DFT results

## tetragonal CrHf4CN4 (space group I4mm, no. 107)
MS0 results
remark: another spin order may be lower
net magnetic moment: 2.67 μB/formula unit

## Ti2VRh (space group P4/mmm)
DFT (r2SCAN) results
net moment: 0.00 μB per formula unit

## TiMn2B4 (space group Immm)
DFT (r2SCAN) results
total magnetic moment: 4.60 μB per formula unit

## orthorhombic MoNbO5 (space group Amm2, no. 38)
DFT-PBE results
magnetic moment: 0.38 μB/formula unit

## monoclinic Ni3La2Si2 (space group P21/c, no. 14)
DFT-PBE results
total spin moment per formula unit: 0.00 μB

## Mg3CrTi2N6 (space group P2/c)
DFT-PBEsol results
net magnetic moment per formula unit: 0.00 μB

## olivine iron(III) phosphate (space group Pnma, no. 62)
r²SCAN+U results
total spin moment: 0.00 μB/formula unit

## monoclinic Bi2CaSiO6 (space group C2/c, no. 15)
DFT (r2SCAN) results
total magnetic moment per formula unit: 0.00 μB

## tetragonal TaFeSr2O6 (space group P4/mmm, no. 123)
N12-SX results
remark: other calculations of this phase find no net moment
net magnetic moment: 5.0 μB per formula unit

## Zr3RuFe2 (space group P4/mmm)
DFT-PBEsol results
net moment: 0.27 μB per formula unit

## rhombohedral LiSbS2 (space group R-3, no. 148)
hybrid DFT (HSE06) results
net magnetic moment: 0.00 μB/formula unit

## tetragonal GaBe2CuS4 (space group I-4, no. 82)
DFT (r2SCAN) results
total spin moment: 0.00 μB per formula unit

## tetragonal Pd7Fe (space group I4/mmm, no. 139)
DFT (r2SCAN) results
magnetic moment per formula unit: 5.77 μB

## monoclinic Na2Ge3P3 (space group C2/m, no. 12)
DFT (r2SCAN) results
total magnetic moment per formula unit: 0.00 μB

## cubic Sr4LiB3N6 (space group Im-3m, no. 229)
DFT (r2SCAN) results
net moment: 0.00 μB per formula unit

## orthorhombic neodymium aluminate (NdAlO3) (space group Cmcm, no. 63)
DFT (r2SCAN) results
remark: 4f moments left out
magnetic moment: 0.00 μB/formula unit

## Fe3Si2 (space group R-3m)
DFT (r2SCAN) results
remark: other calculations of this phase find no net moment
total magnetic moment: 5.69 μB per formula unit

## Co2F7 (space group P-1)
r²SCAN+U results
remark: the magnetic order is undecided
magnetic moment per formula unit: 1.00 μB

## rhombohedral Sb4Te3 (space group R-3m, no. 166)
r²SCAN+rVV10 results
total magnetic moment: 0.00 μB/formula unit

## NiAg4Au11 (space group I4/mmm)
DFT (r2SCAN) results
magnetic moment per formula unit: 0.00 μB

## trigonal silver indium diselenide (AgInSe2) (space group P3m1, no. 156)
r²SCAN+rVV10 results
net moment: 0.00 μB/formula unit

## monoclinic Zn7Ba6F26 (space group C2/m, no. 12)
r²SCAN+rVV10 results
magnetic moment: 0.00 μB/formula unit

## hexagonal MoTa2SnSe3S3 (space group P63, no. 173)
HSEsol results
magnetic moment: 0.00 μB per formula unit

## OsGe2 (space group C2/m)
r²SCAN+rVV10 results
total spin moment: 0.00 μB/formula unit